{"compound": "rhombohedral potassium hexanitroruthenate(II)", "space_group": "No. 148", "system": "holes", "method": "r²SCAN + SOC", "remark": "The holes are so heavy that they may hop rather than move in bands, which the calculation assumes", "Seebeck coefficient at room temperature and a carrier concentration of 1e+18 cm⁻³ [uV/K]": 735, "Seebeck coefficient at room temperature and a carrier concentration of 1e+19 cm⁻³ [uV/K]": 537, "Seebeck coefficient at room temperature and a carrier concentration of 1e+20 cm⁻³ [uV/K]": 337, "Seebeck coefficient at room temperature and a carrier concentration of 1e+21 cm⁻³ [uV/K]": 128}